Computed values

When RbMgBO3 [P213] (at 300 K) is calculated with r²SCAN, the frequency below which heat is carried in 100 nm grains (50%) is 51 cm-1 and the frequency below which heat is carried in 100 nm grains (90%) is 181 cm-1.
When Ba$_3$Hf$_2$ZrO$_9$ [P$\bar{3}$m1, #164] (evaluated at temperature T = 600 K) is calculated with r²SCAN, the frequency below which heat is carried in 100 nm grains (50%) is 117 cm-1 and the frequency below which heat is carried in 100 nm grains (90%) is 316 cm-1.
When Mg2Al3TiS8 [R-3m] (at 600 K) is calculated with r²SCAN, the frequency below which heat is carried in 100 nm grains (50%) is 80 cm-1 and the frequency below which heat is carried in 100 nm grains (90%) is 237 cm-1.
When nickel carbodiimide (NiCN$_2$) [P6$_3$/mmc, #194] (evaluated at temperature T = 600 K) is calculated with r²SCAN, the frequency below which heat is carried in 100 nm grains (50%) is 126 cm-1 and the frequency below which heat is carried in 100 nm grains (90%) is 230 cm-1.
We ran r²SCAN on CaIn2F8 [C2/m] (at 300 K) and found that its frequency below which heat is carried in 100 nm grains (50%) is 55 cm-1 and its frequency below which heat is carried in 100 nm grains (90%) is 223 cm-1.
We ran r²SCAN on CuMnCr$_4$Se$_8$ [F$\bar{4}$3m, #216] (evaluated at temperature T = 600 K) and found that its frequency below which heat is carried in 100 nm grains (50%) is 53 cm-1 and its frequency below which heat is carried in 100 nm grains (90%) is 113 cm-1.
We ran r²SCAN on chalcopyrite MgSnP$_2$ (evaluated at temperature T = 600 K) and found that its frequency below which heat is carried in 100 nm grains (50%) is 61 cm-1 and its frequency below which heat is carried in 100 nm grains (90%) is 155 cm-1.
We ran r2SCAN+rVV10 on Ca$_5$In$_2$Sb$_6$ [Pbam, #55] (evaluated at temperature T = 600 K) and found that its frequency below which heat is carried in 100 nm grains (50%) is 38 cm-1 and its frequency below which heat is carried in 100 nm grains (90%) is 96 cm-1.
We ran r²SCAN on Rb$_3$V$_5$O$_{14}$ [P31m, #157] (evaluated at temperature T = 300 K) and found that its frequency below which heat is carried in 100 nm grains (90%) is 671 cm-1.
When wurtzite aluminum phosphide [P6$_3$mc, #186] (evaluated at temperature T = 300 K) is calculated with r²SCAN, the frequency below which heat is carried in 100 nm grains (50%) is 152 cm-1 and the frequency below which heat is carried in 100 nm grains (90%) is 277 cm-1.
We ran r2SCAN+rVV10 on PtGeSeS$_2$ [C2/m, #12] (evaluated at temperature T = 300 K) and found that its frequency below which heat is carried in 100 nm grains (50%) is 65 cm-1 and its frequency below which heat is carried in 100 nm grains (90%) is 133 cm-1.
When YScO2S [P4mm] (at 600 K) is calculated with r²SCAN, the frequency below which heat is carried in 100 nm grains (50%) is 93 cm-1 and the frequency below which heat is carried in 100 nm grains (90%) is 381 cm-1.
We ran r²SCAN on hafnium sulfate (Hf(SO$_4$)$_2$) [Pnma, #62] (evaluated at temperature T = 300 K) and found that its frequency below which heat is carried in 100 nm grains (50%) is 66 cm-1 and its frequency below which heat is carried in 100 nm grains (90%) is 285 cm-1.
When MgFeV(P$_2$O$_7$)$_2$ [P1, #1] (evaluated at temperature T = 600 K) is calculated with r2SCAN+U, the frequency below which heat is carried in 100 nm grains (50%) is 66 cm-1 and the frequency below which heat is carried in 100 nm grains (90%) is 276 cm-1.
We ran r²SCAN on anti-bixbyite magnesium arsenide (evaluated at temperature T = 600 K) and found that its frequency below which heat is carried in 100 nm grains (50%) is 52 cm-1 and its frequency below which heat is carried in 100 nm grains (90%) is 118 cm-1.
When MgSiF6 [R-3] (at 600 K) is calculated with r²SCAN, the frequency below which heat is carried in 100 nm grains (50%) is 89 cm-1 and the frequency below which heat is carried in 100 nm grains (90%) is 482 cm-1.